Calculated properties

Crystal  Symmetry  Method  Remark  Result
InTiN2  R-3m  DFT-r2SCAN  -  formation energy -0.66 eV/atom
Ag2BiO3  Pnn2, No. 34  r2SCAN with spin–orbit coupling  The undoped crystal's own electrons and holes change the coefficient by 10 μV/K or more up to 10¹⁹ per cm³ at 900 K, and the second set's often at heavier doping and lower temperature too. Those values hang on the gap, and on giving electrons and holes the same relaxation time. r2SCAN usually makes a gap too narrow. HSE06 gives these bands a gap of 1.50 eV  undoped Seebeck coefficient (600 K) 336 μV/K; undoped Seebeck coefficient (900 K) 241 μV/K
CaNiSn3  Cmmm, No. 65  DFT-r2SCAN  -  bulk modulus 66 GPa
Sr3CaRh8  R3m, No. 160  DFT-r2SCAN  -  mean Bader basin volume (Sr) 16.4 Å³; mean Bader basin volume (Ca) 12.9 Å³; mean Bader basin volume (Rh) 20.2 Å³